Simulation summary

Task: estimate the RPBE result for Rb2AgVS4 (space group Fddd, No. 70).
Answer: unit cell volume (Z = 8) 2101 Å³

Q: What does HSE06+D3 give for AgInGeSe4 (space group I-4, No. 82)?
A: The unit cell volume (Z = 2) is 349.7 Å³.

Task: estimate the PET-OMat-S (machine-learned potential) result for Mg5HgS6 (space group P3m1).
Answer: unit cell volume 284.6 Å³, number of atoms in the cell 12 and volume per atom 23.71 Å³

Q: What does r2SCAN give for BaFe2H6 (space group P6/mmm)?
A: The unit cell volume (9 atoms) is 92.79 Å³.

Q: What does GFN1-xTB (tight binding) give for GaB3N2As2 (space group R3m, No. 160)?
A: The unit cell volume (hexagonal axes) is 270.7 Å³ and the number of formula units Z is 3.

Task: estimate the r2SCAN result for HoRh2B2C (space group I4/mmm, No. 139) (remark: not the ground state).
Answer: unit cell volume (12 atoms) 146.7 Å³

Q: What does r2SCAN give for BaGe2 (space group P-3m1, No. 164)?
A: The unit cell volume (3 atoms) is 83.82 Å³.

Task: estimate the LDA result for Tl8Al (space group I4/mmm, No. 139).
Answer: unit cell volume (Z = 2) 479.5 Å³

Task: estimate the r2SCAN+rVV10 result for KMgCl3 (space group P4/mbm, No. 127).
Answer: unit cell volume 236.9 Å³, number of atoms in the cell 10 and volume per atom 23.69 Å³

Task: estimate the rev-vdW-DF2 result for ReMoS4 (space group P-6m2, No. 187).
Answer: unit cell volume 105.6 Å³ and number of atoms in the cell 6

Task: estimate the PBEsol result for Ba4ZnO5 (space group I4).
Answer: unit cell volume (Z = 2) 374.9 Å³

Task: estimate the MACE-MPA-0 (machine-learned potential) result for Pt7ZnSi2 (space group I4/mmm, No. 139).
Answer: unit cell volume 309.7 Å³ and number of formula units Z 2